crystal & symmetry & system & method & cleavage energy [J/m²] \\
\hline
HfNbS4 & P2/m & sheet, 2 layers & PBE+D3(BJ) & 0.53 \\
HfPt$_{2}$Se$_{6}$ & C2/m, no. 12 & two-dimensional crystal, 1 layer thick & PBE+D3(BJ) & 0.50 \\